compound	symmetry	theory	remark	result
rokühnite (H4FeO2Cl2)	-	r2SCAN	doubtful: it relaxed to a cell whose proportions differ from the given one's by over 8%	volume of the conventional unit cell 216.1 Å³; number of atoms in the cell 18; volume per atom 12.01 Å³
AuNbS2	P6_3/mmc	r2SCAN	-	unit cell volume (8 atoms) 150.4 Å³
W2ReO9	P-3m1	PBEsol	-	unit-cell volume (Z = 1) 163.9 Å³; volume per atom 13.66 Å³
Pt2Fe7	P-31m	EAM (force field)	-	cell volume V 107.1 Å³; number of formula units Z 1; volume per atom 11.90 Å³
Ge7S2Se5	Immm	PET-MAD-S 1.6 (machine-learned potential)	-	cell volume (Z = 2) 608.1 Å³
TaP	P-62m	PBEsol	-	unit cell volume 105.0 Å³; number of formula units Z 3
LaAgTe2	P-42_1m	r2SCAN+rVV10	-	cell volume V (8 atoms) 265.5 Å³; volume per atom 33.19 Å³
RaGe2O5	Cmce	HSE06	-	cell volume V (Z = 8) 822.4 Å³
antiperovskite La3InO	Pm-3m	r2SCAN	-	unit cell volume 132.1 Å³; number of formula units Z 1
Nd7B8C8Te2SeS2	P1	r2SCAN+rVV10	-	unit cell volume (56 atoms) 853.4 Å³
HfTa2C3	I4/mmm	PBE	-	volume of the unit cell (12 atoms) 139.3 Å³; volume per atom 11.61 Å³
SnGe2SiO8	P2/m	rigid-ion Morse (force field)	-	volume of the conventional unit cell 116.8 Å³; number of formula units Z 1